DFT results

DFT-PBEsol gives orthorhombic NiSi(100) surface in Pnma, #62 (7.7 Å film) an average nearest-neighbor distance of 2.263 Å, a film thickness (nucleus to nucleus) of 6.676 Å and a minimum interatomic distance of 2.226 Å.
DFT-PBEsol gives Sc₂GaN₃ in I4/mmm, #139 (-4.5% uniaxial strain along [001], other dimensions held) an average nearest-neighbor distance of 2.053 Å, a d_min(Sc–first shell) of 2.057 Å and a longest Sc–X distance (X = first-shell neighbor) of 2.207 Å.
DFT-PBEsol gives MgZn2S2Te in P3m1 (on the lattice of CdZn2S2Te) an average nearest-neighbor distance of 2.437 Å and an average Mg-site bond length (4 nearest neighbors) of 2.479 Å.
DFT-PBEsol predicts that WTiN in Pmn2₁, #31 (on the lattice of ZrTiN) has an average nearest-neighbor distance of 2.134 Å and an average W-site bond length (3 nearest neighbors) of 2.172 Å.